Computed values

According to r2SCAN with spin–orbit coupling, Sc3FeCo8 (space group R3m, rhombohedral) has a spin magnetisation of 1.00 T.

At the r2SCAN with spin–orbit coupling level, ScCrTaO6 (space group P42nm, tetragonal) shows a spin magnetisation of 0.23 T.

According to r2SCAN with spin–orbit coupling, Ni2Rh4Sn2B (space group I4/mmm) has a spin magnetisation of 0.09 T.

According to r2SCAN with spin–orbit coupling, Ca2Cr3O8 (space group P-1, triclinic) has a spin magnetisation of 0.46 T.